{"compound": "TlGeSbSe3", "space_group": "P21/m", "method": "r2SCAN+rVV10", "ΔE_hull [meV per atom]": 45, "cohesive energy Ec [eV per atom]": 3.18, "mass density [g/cm³]": 6.41, "ΔHf (incl. SOC) [eV per atom]": -0.270}
{"compound": "C11H7ClO3", "space_group": "P-1", "method": "r2SCAN+rVV10", "C 2p PDOS per atom integrated over occupied states": 2.6, "normalized first moment of the occupied C 2p projected density of states about the VBM [eV]": -5.30, "H 1s PDOS per atom integrated over occupied states": 0.7, "normalized first moment of the occupied H 1s projected density of states about the VBM [eV]": -5.74, "O 2p PDOS per atom integrated over occupied states": 4.3, "normalized first moment of the occupied O 2p projected density of states about the VBM [eV]": -3.97}
{"compound": "Ce2AgAuSi2", "space_group": "P3m1", "system": "-4.5% uniaxial strain along [1-100], other dimensions held", "method": "DFT (PBEsol)", "spin polarization around the Fermi energy [%]": 63.24, "highest spin magnetic moment among all atomic sites [Bohr magnetons]": 0.657, "axial stress under uniaxial loading (tensile positive) [GPa]": -9.667}
{"compound": "Ni3TlO6 (010) surface", "space_group": "No. 12", "system": "16.9-Å-thick slab", "method": "r2SCAN+rVV10", "magnetic moment per atom [μB per atom]": 0.10}
{"compound": "a-Sn0.5Ge0.3Zn0.2O1.8", "method": "r2SCAN+rVV10", "remark": "a learned potential made the glass; this method failed its lab check; its conductivities tend to be low", "thermal conductivity at 100 K from Allen-Feldman theory [W m-1 K-1]": 0.415, "thermal conductivity at 150 K from Allen-Feldman theory [W m-1 K-1]": 0.550, "thermal conductivity at 200 K from Allen-Feldman theory [W m-1 K-1]": 0.643, "thermal conductivity at 250 K from Allen-Feldman theory [W m-1 K-1]": 0.707, "thermal conductivity at 400 K from Allen-Feldman theory [W m-1 K-1]": 0.809, "thermal conductivity at 500 K from Allen-Feldman theory [W m-1 K-1]": 0.840}
{"compound": "Zn3AuPt2Hf3", "space_group": "No. 189", "method": "DFT (r2SCAN)", "CIELAB lightness L*": 80, "colour parameter a*": -4, "b* value": 2, "C*ab": 4}
{"compound": "VHfS2Te2", "space_group": "No. 187", "method": "r2SCAN+rVV10", "lowest Γ-point phonon frequency excluding acoustic modes (imaginary reported as negative) [1/cm]": 20.88}
{"compound": "GeAsTe", "space_group": "No. 52", "system": "at 300 kelvin", "method": "r2SCAN+rVV10", "κph [W m-1 K-1]": 2.3, "isotopically pure lattice thermal conductivity [W m-1 K-1]": 2.3, "phonon thermal conductivity for a grain size of 100 nm [W m-1 K-1]": 1.5, "lattice thermal diffusivity [mm²/s]": 1.7, "isochoric heat capacity per unit volume [MJ/(m³ K)]": 1.33, "heat-capacity-weighted mean anharmonic linewidth relative to frequency (%)": 0.85}